Computed values

Task: estimate the r2SCAN+rVV10 result for La2SnSe (P4/mmm).
Answer: cell volume V 127.9 Å³, number of atoms in the cell 4 and volume per atom 31.98 Å³

Task: estimate the PBEsol result for ZnAg2SiS2Te2 (Fmm2).
Answer: cell volume (Z = 4) 779.8 Å³